crystal & space group & system & theory & remark & highest zone-center phonon frequency [cm⁻¹] \\
\hline
ordered In$_{0.6}$Ga$_{0.4}$P$_{0.6}$As$_{0.4}$ & Imm2 & +1% biaxial strain in the (001) plane & r²SCAN & without LO-TO splitting & 339 \\
CaIr2P2 & P3221 & - & r²SCAN & without LO-TO splitting & 529 \\
Ti3Rh & Cmcm & - & PET-OMat-S (machine-learned potential) & without LO-TO splitting & 281 \\
ordered ScSe$_{0.5}$Te$_{0.5}$ & R$\bar{3}$m & - & LDA & without LO-TO splitting & 267 \\
VMoIrRh & Pmmm & - & GGA-PBEsol & without LO-TO splitting & 242 \\
Sr$_2$SiSe$_5$ & Cm & - & GGA-PBEsol & without LO-TO splitting & 452 \\
C4F6 & R-3m & - & PBEsol+D3(BJ) & without LO-TO splitting & 2341 \\
Cu$_3$AsTe$_2$Se$_2$ & C2 & - & r²SCAN & without LO-TO splitting & 208 \\
ordered InP$_{0.25}$As$_{0.75}$ & P3m1 & - & BEEF-vdW & without LO-TO splitting & 292 \\
Bi$_4$O$_7$ & P$\bar{1}$ & -3% biaxial strain in the (100) plane & r²SCAN & without LO-TO splitting & 683 \\
Mg4ZnSe5 & R3m & +3% uniaxial strain along [1-100] & GGA-PBEsol & without LO-TO splitting & 324 \\
ZrNbCN & Pmma & - & PET-OMat-S (machine-learned potential) & without LO-TO splitting & 684 \\